Computed values

Calculations on K2BrCl (space group P4/mmm) with optB88-vdW yield a cell volume of 114.5 Å³ and a number of formula units Z of 1.
With DFT (PBE), we obtain for fcc Ga a volume of the conventional unit cell of 75.31 Å³ and a number of atoms in the cell of 4.
With AM05, we obtain for Ru2CoAl3 (space group P-3m1) a unit-cell volume of 75.48 Å³ and a number of atoms in the cell of 6.
Calculations on tetragonal AuRuNb2 (space group P4/mmm, tetragonal) with r2SCAN meta-GGA yield a cell volume of 65.20 Å³ and a number of formula units Z of 1.
With rigid-ion Morse (force field), we obtain for orthorhombic SnSiO4 (space group Pmn2_1, orthorhombic) a unit-cell volume of 121.5 Å³ and a number of formula units Z of 2.
Calculations on orthorhombic Ga2InPSb2 (space group Imm2, orthorhombic) with DFT (PBEsol) yield a unit cell volume (12 atoms) of 328.9 Å³.
With PET-MAD-S 1.6 (machine-learned potential), we obtain for In5As4Sb (space group R3m) a unit cell volume (hexagonal axes) of 889.1 Å³ and a number of formula units Z of 3.
Calculations on BaPt2SnBi (space group P21/m) with r²SCAN+rVV10 yield a unit cell volume of 248.8 Å³, a number of formula units Z of 2 and a volume per atom of 24.88 Å³.
With DFT (PBE), we obtain for half-Heusler BiPdY (space group F-43m, cubic) a volume of the unit cell (12 atoms) of 304.8 Å³ and a volume per atom of 25.40 Å³.
Calculations on tetragonal MgLiKTe2 (space group I-4m2, tetragonal) with r2SCAN meta-GGA yield a unit cell volume of 310.5 Å³ and a number of formula units Z of 2.
With r²SCAN+rVV10, we obtain for orthorhombic Nb3B4 (space group Immm, orthorhombic) a cell volume V of 145.7 Å³ and a number of atoms in the cell of 14.
With r²SCAN+U, we obtain for In2MoO5 (space group P21/c) a unit cell volume of 388.2 Å³ and a number of formula units Z of 4.
Calculations on orthorhombic V2MgCuO6 (space group Pna2_1, orthorhombic) with r²SCAN+U yield a unit cell volume (40 atoms) of 414.4 Å³.
With r2SCAN meta-GGA, we obtain for orthorhombic MnVSi (space group Pnma, orthorhombic) a cell volume (12 atoms) of 152.6 Å³.
With EAM (force field), we obtain for cubic AuPt (space group Pm-3m, cubic) a unit cell volume (2 atoms) of 34.13 Å³ and a volume per atom of 17.06 Å³.
Calculations on tetragonal Bi3Au (space group P4/mmm, tetragonal) with DFT (PBE) yield a unit-cell volume (Z = 1) of 128.6 Å³.